DFT (r2SCAN) run on LuTaO4 (P2_1/c) finished: D_calc = 10.17 g/cc, energy above the convex hull of competing phases = 62 meV per atom, cohesive energy = 7.40 eV/atom; vs lab value: LuTaO4 (phase not stated): density = 9.75 g/cm³
DFT (r2SCAN) run on RuP (F-43m) finished: D_calc = 6.31 g/cc, energy above the convex hull of competing phases = 248 meV per atom, cohesive energy = 5.22 eV/atom, total density of states (TDOS) at E_F = 0.40 per eV per atom; vs lab value: RuP (Pnma): density = 8.194 g/cm³ (x-ray)
DFT (r2SCAN) run on CuAu (Imma) finished: D_calc = 14.88 g/cc, energy above the convex hull of competing phases = -4 meV per atom, cohesive energy = 3.71 eV/atom, total density of states (TDOS) at E_F = 0.28 per eV per atom; vs lab value: CuAu (tetra-auricupride, P4/mmm): density = 15.03 g/cm³
rev-vdW-DF2 run on SnS (P4/nmm) finished: D_calc = 4.95 g/cc; vs lab value: SnS (herzenbergite, Pnma): density = 5.22 g/cm³
r2SCAN+rVV10 run on Na5Ag2Cl7 (R-3m) finished: D_calc = 3.22 g/cc, energy above the convex hull of competing phases = 4 meV per atom, cohesive energy = 3.24 eV/atom
r2SCAN+U run on V2OF3 (Amm2) finished: D_calc = 4.15 g/cc
r2SCAN+rVV10 run on K2Pb2Se3 (C2/c) finished: D_calc = 5.02 g/cc, cohesive energy = 3.23 eV/atom
DFT (r2SCAN) run on Ni2ZrGa (P6_3/mmc) finished: D_calc = 8.04 g/cc, cohesive energy = 5.07 eV/atom, total density of states (TDOS) at E_F = 0.63 per eV per atom
DFT (r2SCAN) run on RbPt2HgTl (I-4m2) finished: D_calc = 11.58 g/cc, cohesive energy = 3.07 eV/atom, total density of states (TDOS) at E_F = 0.36 per eV per atom
DFT (r2SCAN) run on Ni5Be4P (P4/m) finished: D_calc = 6.52 g/cc, cohesive energy = 4.59 eV/atom, total density of states (TDOS) at E_F = 0.505 per eV per atom
DFT (PBEsol) run on Y4PS3 (Pm-3m) finished: D_calc = 4.833 g/cc, mean distance to the closest neighbouring atom = 2.747 Å, a = 5.495 Å, average nearest-neighbor distance around S (CN = 6) = 2.747 Å, average nearest-neighbor distance around P (CN = 6) = 2.747 Å
DFT (r2SCAN) run on YbPt3 (Pm-3m) finished: D_calc = 18.69 g/cc, energy above the convex hull of competing phases = 38 meV per atom, cohesive energy = 5.64 eV/atom
DFT (PBE) run on Fe2Pd3Pt3 (Pmmm) finished: D_calc = 14.29 g/cc, energy above the convex hull of competing phases = 3 meV per atom, cohesive energy = 4.86 eV/atom, total density of states (TDOS) at E_F = 0.99 per eV per atom
DFT (r2SCAN) run on Nb2SiB2 (P63/mmc), no spin finished: D_calc = 6.49 g/cc, cohesive energy = 6.67 eV/atom, total density of states (TDOS) at E_F = 0.31 per eV per atom
r2SCAN+rVV10 run on RbTi2OTe2 (P4/mmm), without spin polarization finished: D_calc = 5.29 g/cc, cohesive energy = 4.77 eV/atom, total density of states (TDOS) at E_F = 0.273 per eV per atom
r2SCAN+rVV10 run on Ba2S3 (I4_1md) finished: D_calc = 4.33 g/cc, cohesive energy = 4.69 eV/atom; vs lab value: density = 4.13 g/cm³ (single crystal, X-ray density, X-ray diffraction)